Simulation summary

According to r²SCAN, tetragonal Cl₄Cs₂SZr in P4mm, No. 99 has a unit cell volume of 281.4 Å³ and a number of formula units Z of 1.
According to r2SCAN+D4, CCl2F2 in Fdd2 has a unit cell volume (40 atoms) of 782.8 Å³ and a volume per atom of 19.57 Å³.
At the PET-MAD-S 1.6+D3(BJ) (machine-learned potential) level, cadmoindite (CdIn₂S₄) shows a unit cell volume of 1279 Å³ and a number of formula units Z of 8.
According to r²SCAN, monoclinic CaS₄Sc₂ in P2₁/m, No. 11 has a unit cell volume (14 atoms) of 320.3 Å³ and a volume per atom of 22.88 Å³.
According to r²SCAN, tetragonal Al₂Ir₂Y in P4/nmm, No. 129 has a unit cell volume (Z = 2) of 178.4 Å³.
At the GGA-PBEsol level, monoclinic As₄Ga₃In₅P₄ in Cm, No. 8 shows a unit cell volume of 787.3 Å³ and a number of formula units Z of 2.
According to rVV10, orthorhombic B₂NP in Amm2, No. 38 has a unit cell volume of 101.9 Å³, a number of formula units Z of 2 and a volume per atom of 12.74 Å³.
At the GGA-PBE level, orthorhombic GeO₃Zn in Ibam, No. 72 shows a unit cell volume (40 atoms) of 574.9 Å³.
At the PET-OMat-S (machine-learned potential) level, orthorhombic Hf₃O₈W in C222, No. 21 shows a unit cell volume (24 atoms) of 337.7 Å³.
At the GGA-PBEsol level, monoclinic Ag₃Au₃Sn₂ in Pm, No. 6 shows a unit cell volume (Z = 1) of 146.5 Å³.
According to LDA, AuGaSe2 in P42/m has a unit cell volume of 214.0 Å³ and a number of formula units Z of 2.
At the revTPSS level, cubic As₆PdTc in Pn3̄, No. 201 shows a unit cell volume of 629.4 Å³ and a number of atoms in the cell of 32.
At the r²SCAN level, tetragonal KLaO₄Pd in P4/nmm, No. 129 shows a unit cell volume (14 atoms) of 204.5 Å³ and a volume per atom of 14.61 Å³.
At the rVV10 level, SrCa3P2 in R-3m shows a unit cell volume (hexagonal axes) of 1297 Å³ and a number of formula units Z of 6.
According to N12, orthorhombic CaCu₃PdZn₂ in Fmm2, No. 42 has a unit cell volume of 422.7 Å³ and a number of formula units Z of 4.
According to r²SCAN, orthorhombic BIrSr₂ in Cmce, No. 64 has a unit cell volume (Z = 8) of 889.0 Å³.